With vdW-DF-C09, we obtain for CoRh3 (Cmmm) (remark: another spin order may be lower) a magnetic moment of 2.15 μB/formula unit.

Calculations on Cs2MoTlF6 (Fm-3m, cubic) with PW91 yield a total spin moment of 3.0 μB per formula unit.

With r2SCAN+rVV10, we obtain for Mn2GeSe5 (P-3m1) (remark: the magnetic order is undecided) a magnetic moment per formula unit of 7.97 μB.

With hybrid DFT (HSE06), we obtain for Mn2Co4Al3In3 (I4/mmm, tetragonal) (remark: another spin order may be lower) a net magnetic moment of 13.35 μB/formula unit.

Calculations on NaBaNiSn (Cmcm, orthorhombic) with DFT (r2SCAN) yield a net moment of 0.00 μB/formula unit.

Calculations on Ca4H6O (P42/nmc, tetragonal) with hybrid DFT (HSE06) yield a net moment of 0.00 μB/formula unit.

Calculations on Mg(BF4)Br (C2/c, monoclinic) with DFT (r2SCAN) yield a net magnetic moment of 0.00 μB/formula unit.

Calculations on Ca(N3)2 (C2/m) with DFT (r2SCAN) yield a net magnetic moment of 0.00 μB/formula unit.

With DFT (r2SCAN), we obtain for Y3Mg3Al2Si (P-62m, hexagonal) a total spin moment of 0.00 μB/formula unit.

Calculations on CoRu3Ni2Si3 (I-4m2, tetragonal) with DFT-PBEsol (remark: another spin order may be lower) yield a net moment per formula unit of 1.75 μB.

Calculations on SmAl2Sn2 (P-3m1, trigonal) with DFT (r2SCAN) (remark: 4f moments left out) yield a total spin moment per formula unit of 0.00 μB.

Calculations on cubic elpasolite Cs2KMnF6 with r2SCAN0 yield a magnetic moment of 4.0 μB per formula unit.

Calculations on Ir4CuB3 (Pmmm, orthorhombic) with DFT (r2SCAN) yield a total magnetic moment per formula unit of 0.00 Bohr magnetons.

With DFT (r2SCAN), we obtain for GaTeI (Pbca) a magnetic moment of 0.00 μB/formula unit.

Calculations on SrBiMnFeO6 (R3) with r2SCAN+U+rVV10 yield a net magnetic moment of 8.0 μB/formula unit.

Calculations on HfZrMo2O8 (C222, orthorhombic) with DFT-PBEsol (remark: another spin order may be lower) yield a M_tot of 3.50 μB per formula unit.

With DFT-PBEsol, we obtain for MnNi5Cu2 (I4/mmm, tetragonal) (remark: another spin order may be lower) a net moment per formula unit of 5.20 μB.

With DFT (r2SCAN), we obtain for AlV3O9 (C2/c) a magnetic moment per formula unit of 0.00 μB.

Calculations on ZrTiF6 (Fm-3m, cubic) with r2SCAN+U yield a total magnetic moment per formula unit of 0.00 μB.

Calculations on ScNi (Cmcm, orthorhombic) with DFT (r2SCAN) yield a total magnetic moment per formula unit of 0.00 μB.

With PBEsol+SOC, we obtain for Ta2NiS4 (P-3m1, trigonal) (remark: other calculations of this phase find no net moment) a magnetic moment per formula unit of 0.57 μB.

With rVV10, we obtain for VSn2S5Se (P3m1, trigonal) (remark: another spin order may be lower) a magnetic moment of 1.02 μB per formula unit.

Calculations on divanadium nitride (V2N) (P-3m1, trigonal) with DFT (r2SCAN) yield a total magnetic moment per formula unit of 0.00 μB.

Calculations on BaIrSiO6 (P312) with DFT-PBEsol (remark: another spin order may be lower) yield a magnetic moment of 1.24 μB per formula unit.